r2SCAN meta-GGA predicts that Ir3Si4 [Pnma] (at 600 K) has a phonon frequency below which 50% of the heat is carried for a grain size of 100 nm of 74 1/cm and a phonon frequency below which 90% of the heat is carried for a grain size of 100 nm of 150 1/cm. r2SCAN meta-GGA gives Mg2SeS [R-3m] (at 300 K) a phonon frequency below which 50% of the heat is carried for a grain size of 100 nm of 107 1/cm and a phonon frequency below which 90% of the heat is carried for a grain size of 100 nm of 239 1/cm. r2SCAN meta-GGA predicts that O3-type NaCrS2 [R-3m] (at 300 K) has a phonon frequency below which 50% of the heat is carried for a grain size of 100 nm of 124 1/cm and a phonon frequency below which 90% of the heat is carried for a grain size of 100 nm of 255 1/cm. r2SCAN meta-GGA gives CaCoN [P4₂/mmc] (at 600 K) a phonon frequency below which 50% of the heat is carried for a grain size of 100 nm of 154 1/cm and a phonon frequency below which 90% of the heat is carried for a grain size of 100 nm of 321 1/cm. r2SCAN+rVV10 predicts that Sc3AsTe3 [P63/m] (at 600 K) has a phonon frequency below which 50% of the heat is carried for a grain size of 100 nm of 47 1/cm and a phonon frequency below which 90% of the heat is carried for a grain size of 100 nm of 115 1/cm. r2SCAN+rVV10 gives Au₂InTe₃ [Cc] (at 300 K) a phonon frequency below which 50% of the heat is carried for a grain size of 100 nm of 18 1/cm and a phonon frequency below which 90% of the heat is carried for a grain size of 100 nm of 60 1/cm. r2SCAN+rVV10 predicts that Li₂TeO₃ [C2/c] (at 300 K) has a phonon frequency below which 50% of the heat is carried for a grain size of 100 nm of 70 1/cm and a phonon frequency below which 90% of the heat is carried for a grain size of 100 nm of 290 1/cm. r2SCAN meta-GGA predicts that Ba₃SrSb₂O₉ [P1̄] (at 300 K) has a phonon frequency below which 50% of the heat is carried for a grain size of 100 nm of 64 1/cm and a phonon frequency below which 90% of the heat is carried for a grain size of 100 nm of 425 1/cm. r2SCAN meta-GGA gives ordered AgSn₀.₅Ge₀.₅S₂ [Pmn2₁] (at 300 K) a phonon frequency below which 50% of the heat is carried for a grain size of 100 nm of 25 1/cm and a phonon frequency below which 90% of the heat is carried for a grain size of 100 nm of 127 1/cm. r2SCAN meta-GGA gives CuTaS₃ [Pnma] (at 600 K) a phonon frequency below which 50% of the heat is carried for a grain size of 100 nm of 51 1/cm and a phonon frequency below which 90% of the heat is carried for a grain size of 100 nm of 118 1/cm. r2SCAN+U gives CrHfTaO₆ [P4₂nm] (at 600 K) a phonon frequency below which 50% of the heat is carried for a grain size of 100 nm of 89 1/cm and a phonon frequency below which 90% of the heat is carried for a grain size of 100 nm of 267 1/cm. r2SCAN meta-GGA gives Tl2TiO3 [Pnma] (at 300 K) a phonon frequency below which 50% of the heat is carried for a grain size of 100 nm of 44 1/cm and a phonon frequency below which 90% of the heat is carried for a grain size of 100 nm of 470 1/cm.